DFT results

| Formula | Space group | System | Theory | Direction-averaged κ_L for 20 nm grains at 300 K from the phonon BTE with an MLIP [W/(m K)] |
|---|---|---|---|---|
| AgGa3As2Se2 | P-4m2 | temperature: 300, grain: 20 | Boltzmann equation in PET-MAD, on a structure that the potential relaxed and DFT didn't | 1.439 |